* Na4P2S7 (space group Fmm2): r2SCAN+rVV10 unit cell volume (Z = 4) 1146 Å³
* Cu2CdGeSSe3 (space group Cm): MACE-MPA-0+D3(BJ) (machine-learned potential) unit cell volume 352.6 Å³, number of atoms in the cell 16
* palmierite-type Sr3V2O8: revPBE0 unit cell volume (hexagonal axes) 563.1 Å³, number of atoms in the cell 39
* In2GeSe (space group I-42d): DFT (r2SCAN) unit cell volume (16 atoms) 474.1 Å³, volume per atom 29.63 Å³
* CI4 (space group I-42m): r2SCAN+D3(BJ) unit cell volume 373.6 Å³, number of formula units Z 2
* SrCa3Sn2O8 (space group Pm): DFT-PBEsol unit cell volume 186.9 Å³, number of formula units Z 1
* As2Te3 (space group C2/m): PBE+D3(BJ) unit cell volume (20 atoms) 549.0 Å³
* CsCdAs (space group P-6m2): r2SCAN+rVV10 unit cell volume (Z = 1) 102.7 Å³
* InN (space group F-43m): DFT-PBE unit cell volume (Z = 4) 128.1 Å³
* simple cubic Ge (space group Pm-3m): PET-OMAD-S (machine-learned potential) unit cell volume 18.87 Å³, number of atoms in the cell 1, volume per atom 18.87 Å³
* Sc3Bi2AgSe8 (space group R3m): DFT-PBEsol unit cell volume (hexagonal axes, 42 atoms) 1120 Å³
* B2 CoSi: DFT (LDA) unit cell volume 20.42 Å³, number of formula units Z 1, volume per atom 10.21 Å³
* Mn3InGaO6 (space group Cm): PBE+U unit cell volume 288.9 Å³, number of formula units Z 2
* InGeTe3 (space group P-31m): DFT (LDA) unit cell volume (10 atoms) 296.1 Å³
* Sn2Mg2SeTe3 (space group R-3m): PET-OMAD-S (machine-learned potential) unit cell volume (hexagonal axes) 646.7 Å³, number of formula units Z 3
* LiAlNCl (space group R3m): PBE+D3(BJ) unit cell volume (hexagonal axes) 143.1 Å³, number of formula units Z 3
* MgY2 (space group P4/mmm): DFT (r2SCAN) unit cell volume 178.7 Å³, number of formula units Z 2
* Ga4AlAs4Sb (space group Cm): DFT-PBEsol unit cell volume 476.2 Å³, number of atoms in the cell 20, volume per atom 23.81 Å³
* CsK2SnBS5 (space group P-1): r2SCAN+rVV10 unit cell volume (20 atoms) 562.8 Å³
* PdPb4 (space group Ccce): SevenNet-0 (machine-learned potential) unit cell volume (Z = 4) 577.6 Å³
* FrBe2BO3F2 (space group R32): DFT-PBEsol unit cell volume (hexagonal axes) 377.5 Å³, number of formula units Z 3
* BaCa2(AsO4)2 (space group C2/c): r2SCAN+rVV10 unit cell volume (52 atoms) 701.0 Å³
* SiSe (space group Cmcm): r2SCAN+rVV10 unit cell volume (Z = 4) 196.4 Å³
* PtAu (space group R-3m): EAM (force field) unit cell volume (hexagonal axes) 95.73 Å³, number of atoms in the cell 6